According to HSE06, C16H16CdN6O8 in No. 2 has a high-frequency dielectric constant of 2.83, an optical refractive index of 1.68, a birefringence Δn of 0.252, a normal-incidence reflectance below the band gap of 0.065 and an αe of 38.8 Å³ per formula unit. According to HSE06+D3(BJ), TiNbSe4 in P2/m has a volume of 20.0 Å3/atom. According to r2SCAN, the (100) face of NiSbF in No. 59 (terminated by a half-occupied layer of NiSbF, with NiSbF beneath) has a change in distance of the outermost Ni atoms from the slab midplane on relaxation of -0.95 Å, a change in distance of the outermost Sb atoms from the slab midplane on relaxation of 0.12 Å and a change in distance of the outermost F atoms from the slab midplane on relaxation of 0.95 Å. According to HSE06, Ti6In2N in P-3m1 (on the lattice of Ti6Al2N) has a theoretical bandgap energy of 0.00 eV. According to r2SCAN + spin-orbit coupling, RbCu2Sc3Te6 in No. 12 has a r2SCAN-calculated gap including spin-orbit effects of 0.10 eV. At the r2SCAN with HSE06 band edges level, Pd3Ni/a-ZrO2 (remark: a learned potential made the glass; doubtful) shows a hole barrier height of 3.066 eV. At the r2SCAN+rVV10 level, Rb5BiO4F2 in Amm2 shows a theoretical bandgap energy of 2.52 eV. At the r2SCAN level, MnAsSe in No. 31 shows an unscreened plasma frequency of 2.50 eV, a √⟨v_F²⟩ of 3.91 ×10⁵ m/s, an interconnect figure of merit ρλ of 34.2 ×10⁻¹⁶ Ω m², a minimum plasma frequency of 2.10 eV, a largest principal plasma frequency of 2.75 eV and a best-axis ρλ of 27.7 ×10⁻¹⁶ Ω m².